Calculated properties

HSE06 hybrid DFT run on Y2In3Ga3N8 [P3m1] finished: cell volume V = 232.6 Å³, number of formula units Z = 1, volume per atom = 14.54 Å³
r2SCAN meta-GGA run on Zr2CN [Pm] finished: unit-cell volume = 201.2 Å³, number of atoms in the cell = 16, volume per atom = 12.58 Å³
MACE-MPA-0 (machine-learned potential) run on HfSe6TiZr [#156] finished: cell volume = 192.3 Å³, number of formula units Z = 1
r2SCAN meta-GGA run on B2CHfTa2 [#65] finished: unit cell volume = 141.8 Å³, number of atoms in the cell = 12
DFT (PBEsol) run on Ag2AsPSr2 [#187] finished: unit cell volume = 139.8 Å³, number of formula units Z = 1, volume per atom = 23.31 Å³
DFT (PBE) run on GeO4Sn [#109] finished: conventional cell volume = 269.2 Å³, number of formula units Z = 4
r²SCAN+rVV10 run on LiClF2 [C2] finished: unit cell volume (Z = 2) = 112.2 Å³, volume per atom = 14.02 Å³
r2SCAN meta-GGA run on NiGe [P4/nmm] finished: unit cell volume = 51.88 Å³, number of atoms in the cell = 4
r²SCAN+rVV10 run on VSnS2Se2 [P-3m1] finished: conventional cell volume (6 atoms) = 132.0 Å³, volume per atom = 22.00 Å³
HSE06 hybrid DFT run on Cu2Na2Te4Zr [#12] finished: unit-cell volume = 467.8 Å³, number of formula units Z = 2
PET-OMat-S+D3(BJ) (machine-learned potential) run on perovskite calcium metastannate finished: volume of the conventional unit cell = 251.8 Å³, number of atoms in the cell = 20
PET-OMAD-S (machine-learned potential) run on As3BGaIn [#156] finished: cell volume V (Z = 1) = 127.5 Å³